HfRh2Al (Fm-3m, No. 225) was studied in r²SCAN, where its softest optical mode frequency at q = 0 (negative if unstable) equals 156.7 1/cm. Ba3Zn2In2Sn4 (P-3m1, No. 164) was studied in r²SCAN, where its calculated E_gap with SO coupling equals 0.00 eV. Within r²SCAN, YZrRh2 (P4/mmm) is found to have a per-atom electron population of the occupied Y(4d) states of 2.1, an Y 4d-band center vs. EF (occupied states) of -2.96 eV, a per-atom electron population of the occupied Zr(4d) states of 2.8, a Zr 4d-band center vs. EF (occupied states) of -2.81 eV, a per-atom electron population of the occupied Rh(4d) states of 8.4 and a Rh 4d-band center vs. EF (occupied states) of -2.90 eV. Within r2SCAN with the coupling to phonons, Sc3Ti5N8 (R-3m, No. 166) is found to have an electronic specific heat coefficient γ calculated with r2SCAN of 20.52 mJ/(mol K²). Within r2SCAN+rVV10, Cs2NaGaP2 (Ibam, No. 72) is found to have a Na NQCC (absolute value) of 3.54 MHz, a highest zero-field quadrupole resonance frequency of the Na nuclei of 1.81 MHz, a Vzz at the Ga nucleus of 0.55 ×10²¹ V/m², a η of the EFG at Ga of 0.63, a Ga NQCC (absolute value) of 2.26 MHz and a highest zero-field quadrupole resonance frequency of the Ga nuclei of 1.20 MHz. Within r²SCAN, IrB (P4/nmm, No. 129) is found to have a compression modulus of 285 GPa. Fr2PtF5 (P4/mmm) was studied in mTASK, where its real refractive index (193 nm) equals 1.696 and its extinction coefficient κ (λ = 193 nm) equals 0.080. Within r2SCAN with HSE06 band edges, W incorporated on the Ta sublattice (WTa) in Ag2Ta4O11 (R-3c, No. 167) (Wyckoff position 6b at (0, 0, 0)) is found to have an unpaired-electron count n_unp at a net charge of +1 of 0.00, an unpaired-electron count n_unp at a net charge of 0 of 1, an unpaired-electron count n_unp at a net charge of -1 of 2 and an unpaired-electron count n_unp at a net charge of -2 of 3. Within AM05, Ga3Al2N2As3 (R3m, No. 160) (in the unit cell of Ga3Al2N2P3) is found to have a calculated Eg of 0.0 eV. Nb substituting for Ti in C15 TiCo2 (Fd-3m) (1 in 8) was studied in PET-OMAD-S (machine-learned potential), where its ΔE_sub equals 0.4 eV. Sr4N2HI (R-3m) was studied in r²SCAN, where its Vzz at the N nucleus equals 1.21 ×10²¹ V/m², its η of the EFG at N equals 0.00, its N NQCC (absolute value) equals 0.596 MHz, its highest zero-field quadrupole resonance frequency of the N nuclei equals 0.447 MHz, its Vzz at the H nucleus equals 0.01 ×10²¹ V/m² and its η of the EFG at H equals 0.00. Within r2SCAN+rVV10 with HSE06 band edges, the ScPdSb(110) (F-43m)/KNbO3(010) (Amm2) heterojunction is found to have a valence band offset ΔEv (positive if lower in KNbO3) of 3.63 eV and a conduction band offset ΔEc (positive if lower in KNbO3) of 0.74 eV. Within r²SCAN, largely disordered AlHf in contact with amorphous ZrO2, interfacial oxygen 4.5 nm⁻² (remark: a learned potential made the glass) is found to have a vacuum WF of the gate electrode with the dielectric removed of 3.958 eV. Within r²SCAN, CaV4CoInSi (Cmcm, No. 63) is found to have a calculated Eg of 0.0 eV. PdRuTe4 (P21/c, No. 14) was studied in r²SCAN, where its N(EF) including spin-orbit coupling equals 0.71 per eV per atom. Ba3HfIr2O9 (P63/mmc, No. 194) was studied in r²SCAN, where its bulk-to-shear modulus ratio equals 2.06, its longitudinal speed of sound equals 5.35 km s⁻¹, its vt equals 2.91 km s⁻¹, its average acoustic velocity equals 3.24 km s⁻¹, its Debye temperature (ΘD) equals 402 K and its minimum phonon thermal conductivity equals 1.1 W m-1 K-1. Y2NiPdO6 (C2/m, No. 12) was studied in r2SCAN+U, where its convex hull distance ΔE_hull equals 74 meV per atom and its theoretical density equals 6.36 g/cm³. Sr2ICl3 (Amm2) was studied in r2SCAN+rVV10, where its electron band mass equals 0.45 m₀. Within r²SCAN, La2Pd2Cu (Immm) is found to have a real part of the dielectric constant at a wavelength of 633 nm of -4.1 and an imaginary permittivity ε″ at 633 nm of 15. Ti4GeSe8 (R-3m, No. 166) was studied in r²SCAN, where its calculated Eg equals 0.0 eV. Within r2SCAN+rVV10, the (100) surface of K2Na3SiP3 (Pnma) (ending in K over Na) is found to have a specific surface energy of 0.4 J/m2. La6As3PS2(11-2) (C2/m, No. 12) (outermost layer La6As3PS2, subsurface La6As3PS2) was studied in r2SCAN+rVV10, where its work function equals 2.8 eV. Within r²SCAN, AgTaWO6 (P-31c, No. 163) is found to have a convex hull distance ΔE_hull of 73 meV per atom, a cohesive energy per atom of 6.18 eV atom⁻¹, a theoretical density of 7.92 g/cm³ and a DFT+SOC formation energy of -2.193 eV atom⁻¹. LaSnSe (I4/mmm, No. 139) was studied in r2SCAN+rVV10, where its real part of the dielectric constant at a wavelength of 633 nm equals 4.5 and its imaginary permittivity ε″ at 633 nm equals 4.2.